Calculated properties

r2SCAN run on La6PtAg5 (Cmmm) finished: density of electronic states at ε_F = 0.78 per eV per atom
r2SCAN run on MgZr4Pd (P4/mmm, no. 123) finished: density of electronic states at ε_F = 0.78 per eV per atom
r2SCAN run on CaCu4Sn2 (I4/mcm, no. 140) finished: density of electronic states at ε_F = 0.28 per eV per atom
r2SCAN run on Au5Zn2 (C2/c, no. 15) finished: density of electronic states at ε_F = 0.23 per eV per atom
r2SCAN run on LaMg3Ni2 (C2/m, no. 12) finished: density of electronic states at ε_F = 0.50 per eV per atom
r2SCAN run on Sc3CoSi2 (Pnma) finished: density of electronic states at ε_F = 0.48 per eV per atom
r2SCAN run on Pd5In2Ga (Pbam) finished: density of electronic states at ε_F = 0.38 per eV per atom
r2SCAN run on LaMgRh4 (F-43m) finished: density of electronic states at ε_F = 0.80 per eV per atom
r2SCAN run on Sc2PdPt (Fm-3m, no. 225) finished: density of electronic states at ε_F = 0.56 per eV per atom
r2SCAN run on Hf2Cr3Fe (C2/m, no. 12) finished: density of electronic states at ε_F = 0.57 per eV per atom
r2SCAN+rVV10 run on FeNbTe2 (P21/c, no. 14) finished: density of electronic states at ε_F = 0.27 per eV per atom
r2SCAN run on Mg8Rh2Bi3 (Cmmm, no. 65) finished: density of electronic states at ε_F = 0.30 per eV per atom
r2SCAN+rVV10 run on NiCoMnTe3 (P21/m, no. 11) finished: density of electronic states at ε_F = 0.38 per eV per atom
r2SCAN run on Ta3Mo13 (Amm2, no. 38) finished: density of electronic states at ε_F = 0.48 per eV per atom
r2SCAN run on Ba2ZnSi (Amm2, no. 38) finished: density of electronic states at ε_F = 0.30 per eV per atom
r2SCAN run on CaFe4Al8 (I4/mmm, no. 139) finished: density of electronic states at ε_F = 0.45 per eV per atom
r2SCAN run on Ti3Ga (I4/mmm, no. 139) finished: density of electronic states at ε_F = 0.68 per eV per atom
r2SCAN run on Ca3Pt4Sn4 (I-43m, no. 217) finished: density of electronic states at ε_F = 0.49 per eV per atom
r2SCAN run on CsNa4Hg3F12 (Im-3, no. 204) finished: density of electronic states at ε_F = 0.76 per eV per atom
r2SCAN+rVV10 run on KCuHfTeSe2 (P21/m) finished: density of electronic states at ε_F = 0.071 per eV per atom
r2SCAN run on Pr3Ru2Ge2 (Pbcm, no. 57) finished: density of electronic states at ε_F = 0.36 per eV per atom
r2SCAN run on Zr3SiC (Cmcm, no. 63) finished: density of electronic states at ε_F = 0.52 per eV per atom
r2SCAN run on ScCo2Ge2 (I4/mmm, no. 139) finished: density of electronic states at ε_F = 0.41 per eV per atom
r2SCAN run on V3Ru3Pt2 (Pmmm, no. 47) finished: density of electronic states at ε_F = 0.60 per eV per atom